First-principles data

r2SCAN gives Al5HfN6 (C2/m) an electronic density of states near the Fermi level (within about 0.4 eV) of 0.186 states/eV per atom.
r2SCAN predicts that Cs2Sb3O13P3 (No. 2) (at 300 K) has a frequency at 50% cumulative lattice thermal conductivity for 100 nm grains of 29 cm^-1 and a frequency at 90% cumulative lattice thermal conductivity for 100 nm grains of 243 cm^-1.
r2SCAN gives a neutral vacant Nb site in monoclinic copper niobate (site 4e at 0.27 0.16 0.65, Nb-rich) a defect formation energy without geometry optimisation of 17.84 eV.
WC predicts that ZnRu6V5(010) (No. 65) (18.9 Å film) (remark: doubtful: it includes the strain energy of another functional's geometry) has a surface energy γ of 2.9 J m-2.
HSE06 gives ScMg2SbO6 (No. 146) an electronic dielectric constant of 3.52, an index of refraction of 1.88, a refractive index anisotropy (Δn) of 0.012, a reflectance R (hν < E_g) of 0.093 and an electronic polarizability α_e of 12.0 Å³ per formula unit.
r2SCAN predicts that Ti4RuFe3 (I4/mmm) has a volume per atom of 13 Å^3/atom.
rVV10 gives C7H4Cl2O (No. 4) (at 2 GPa) (remark: without LO-TO splitting) a highest optical phonon frequency at Γ of 3147 cm^-1.
r2SCAN with HSE06 band edges gives Al on the Ti site in ilmenite-type zinc metatitanate (No. 148) (in the growth that favours it most) an energy of formation for net charge +1 with the electron chemical potential at the VBM of 1.40 eV, an energy of formation for net charge 0 with the electron chemical potential at the VBM of 2.18 eV and an energy of formation for net charge -1 with the electron chemical potential at the VBM of 3.01 eV.
HSE06 predicts that the Pt 4f7/2 core level of PtTe2 (P-3m1) has a binding energy with respect to E_F of 71.37 eV.
r2SCAN predicts that the (10-11) surface of PbSb2O6-type CaSb2O6 (P-31m) (ending in O over O and Sb) has an outward displacement of the outermost O atoms relative to the slab centre of -0.05 Å.
HSE06 gives Co2KF6 (No. 12) a calculated band gap of 0.6 eV.
r2SCAN predicts that Pt2CdNa2O6 (No. 12) has a hole band mass in a direction inclined at 2° to [100] of 1.8 mₑ, a m_h* along b of 2.0 mₑ and a hole mass 2° off the ab-plane normal of 8.0 mₑ.
r2SCAN gives GaHf2(100) (No. 140) (Hf-terminated, with Ga beneath) a vacuum work function of 3.1 eV.
rVV10 predicts that a neutral Ta-on-Nb antisite defect (site 2 of 2) in WNb2TaS8 (No. 160) (36-atom cell, from the pure elements) has an E_form of 0.0 eV.
r2SCAN+U predicts that MnSrSeO6 (No. 149) has a calculated direct gap E_g^dir of 2.95 eV.
r2SCAN gives S on the O site in bixbyite indium oxide (remark: the host may rearrange around S_O(+4); S_O(+4) may not be converged) a (4+/2+) transition level above the valence band of -0.03 eV.